Computed values

compound, space group, theory, plasmonic figure of merit −ε′/ε″ at 633 nm, solar absorptance αs (opaque) [%], luminous transmittance of a 10 nm thick film [%], width of the hyperbolic region [eV], average interband contribution to Im(ε) in the 800–2500 nm range
SrLaIn, P63/mmc, DFT (r2SCAN), 0.23, 45, 29, 0.00, 30